Calculated properties

1. MnAl3 [I4/mmm]: DFT (r2SCAN) cell volume per atom 14 Å3/atom
2. Pb2Cd3O7 [Cmc21]: DFT (r2SCAN) cell volume per atom 14 Å3/atom
3. ordered K3Zn0.5Cd0.5H5 [I-42m], -2% biaxial strain in the (001) plane: DFT (PBEsol) cell volume per atom 17 Å3/atom
4. Ce3Pt3Sb4 [I-43d]: r2SCAN+rVV10 cell volume per atom 23 Å3/atom